First-principles data

At the G₀W₀@r2SCAN (with r2SCAN's spin-orbit coupling added) level, ordered ZnTe$_{0.5}$S$_{0.5}$ [Cm, #8] shows a computed minimum direct band gap (G0W0+SOC) of 2.29 eV and a smallest vertical gap minus band gap by single-shot GW including spin-orbit effects of 0.00 eV.
At the G₀W₀@r2SCAN level, C$_3$H$_9$O$_3$NS [P2$_1$2$_1$2$_1$, #19] shows a computed minimum direct band gap (G0W0+SOC) of 9.37 eV and a smallest vertical gap minus band gap by single-shot GW including spin-orbit effects of 0.00 eV.